formula	symmetry	theory	remark	result
YBe2	Fd-3m	r²SCAN	-	total spin moment 0.00 μB/formula unit
MnS	Cmc21	optB88-vdW+U+SOC	-	magnetic moment per formula unit 0.00 μB
MgGaIO₆	#102	r2SCAN+rVV10	-	net moment m per formula unit 0.00 Bohr magnetons
Mg2Pt2B	P4/mbm	GGA-PBEsol	-	net moment 0.00 μB/formula unit
GdGaAl₃	#107	r²SCAN	other calculations of this phase find no net moment	total magnetic moment 7.27 μB/formula unit
Fe3Co5	P3m1	HSE	another spin order may be lower	magnetic moment 17.71 μB/formula unit
LiPH₂S₂	#12	r2SCAN+D4	-	total magnetic moment 0.00 μB per formula unit
KMo₃Se₃	#176	r2SCAN+rVV10	-	magnetic moment 0.00 μB per formula unit